Simulation summary

We ran DFT-r2SCAN on A15 Nb<sub>3</sub>Ga (space group Pm-3n) and found that its total spin moment per formula unit is 0.00 μB.
When Ti<sub>8</sub>GaGe<sub>2</sub> (space group C2/m) is calculated with DFT-r2SCAN, the total magnetic moment is 0.00 μB per formula unit.
We ran DFT-r2SCAN on TiNi<sub>3</sub>Al<sub>2</sub> (space group P-3m1) and found that its net magnetic moment is 0.00 μB/formula unit.
When KSi<sub>3</sub>AsS<sub>5</sub> (space group P1) is calculated with DFT-r2SCAN, the net moment is 0.00 μB/formula unit.
When Li<sub>2</sub>AlNbO<sub>5</sub> (space group P4/nmm) is calculated with r2SCAN+D4, the total magnetic moment per formula unit is 0.00 μB.
We ran r2SCAN+rVV10 on Ba<sub>2</sub>MgMoO<sub>6</sub> (space group R-3m) and found that its total spin moment per formula unit is 0.00 μB.
We ran DFT-r2SCAN on Sc<sub>3</sub>Zr<sub>3</sub>ReTe<sub>2</sub> (space group P-62m) (remark: the magnetic order is undecided) and found that its net moment is 0.70 μB/formula unit.
When rhombohedral Sb<sub>2</sub>Se<sub>3</sub> is calculated with rev-vdW-DF2, the total magnetic moment per formula unit is 0.00 μB.
We ran r2SCAN+rVV10 on Hg3Se2 (space group R-3m) and found that its magnetic moment is 0.00 μB/formula unit.
We ran rev-vdW-DF2 on Cd<sub>5</sub>Te<sub>3</sub>Se<sub>2</sub> (space group R3m) and found that its total magnetic moment per formula unit is 0.00 μB.
When BiSbTe (space group P4/nmm) is calculated with r2SCAN+rVV10, the net magnetic moment is 0.00 μB/formula unit.
We ran DFT-r2SCAN on Ag<sub>2</sub>Pd<sub>3</sub>O<sub>8</sub> (space group C2/m) (remark: the magnetic order is undecided) and found that its magnetic moment is 0.19 μB per formula unit.
When W3TiC4 (space group P-6m2) is calculated with mBEEF (remark: another spin order may be lower), the net magnetic moment is 0.63 μB per formula unit.
We ran DFT-r2SCAN on CaNi<sub>5</sub>In (space group R-3m) (remark: the magnetic order is undecided) and found that its total magnetic moment is 0.00 μB per formula unit.
When Hf<sub>3</sub>VCo<sub>4</sub> (space group P4/mmm) is calculated with PBEsol+SOC (remark: another spin order may be lower), the net moment per formula unit is 4.00 μB.
We ran DFT-r2SCAN on Gd2CuZnAs2O2 (space group P-4m2) and found that its total spin moment is 0.00 μB/formula unit.
When InSnCrF<sub>6</sub> (space group P3) is calculated with DFT-HSE06 (remark: another spin order may be lower), the total magnetic moment per formula unit is 3.00 μB.
We ran DFT-PBEsol on RbHf4N5 (space group R-3m) and found that its total spin moment per formula unit is 0.00 μB.
When IrPtAg<sub>2</sub> (space group Pmm2) is calculated with DFT-PBE, the magnetic moment per formula unit is 0.19 μB.
When TiNI (space group R-3m) is calculated with r2SCAN+D4, the net moment m per formula unit is 0.00 Bohr magnetons.
We ran r2SCAN+rVV10 on CsCuSe2 (space group Cmcm) and found that its magnetic moment per formula unit is 0.00 μB.
When LaCo<sub>4</sub>Ru (space group Cmmm) is calculated with DFT-r2SCAN, the magnetic moment is 7.96 μB/formula unit.
When GaTi<sub>2</sub>SiN<sub>5</sub> (space group P-1) is calculated with DFT-r2SCAN, the net moment m per formula unit is 0.00 Bohr magnetons.
When TiNb<sub>12</sub>Al<sub>3</sub> (space group Pmmm) is calculated with DFT-r2SCAN, the magnetic moment is 0.00 μB/formula unit.
When Co7Cu (space group Fm-3m) is calculated with DFT-PBEsol (remark: another spin order may be lower), the total spin moment per formula unit is 10.85 μB.
When monoclinic CuO (space group C2/c) is calculated with vdW-DF-cx, the magnetic moment is 0.00 μB/formula unit.
When Rb<sub>4</sub>Co<sub>3</sub>ZnF<sub>12</sub> (space group Cmmm) is calculated with PBE+U (remark: another spin order may be lower), the magnetic moment is 3.0 μB per formula unit.
We ran DFT-r2SCAN on WSi (space group P4/nmm) and found that its net magnetic moment is 0.00 μB/formula unit.
We ran DFT-r2SCAN on FeZn (space group Pm-3m) (remark: another spin order may be lower) and found that its net moment per formula unit is 2.70 μB.
When Ba<sub>3</sub>PBr<sub>3</sub> (space group P2/m) is calculated with DFT-r2SCAN, the total magnetic moment is 0.00 μB per formula unit.
We ran DFT-r2SCAN on Li<sub>2</sub>Ca<sub>6</sub>Tl (space group P-62m) (remark: the magnetic order is undecided) and found that its magnetic moment per formula unit is 0.79 μB.
When MnInF<sub>6</sub> (space group R-3m) is calculated with HISS (remark: another spin order may be lower), the net magnetic moment is 2.0 μB/formula unit.